{"formula": "CsRb3F4", "sg": "Pm-3m", "xc": "DFT (PBE)", "energy relative to the composition-weighted average of CsF and RbF in their Fm-3m forms [meV/atom]": 12.63}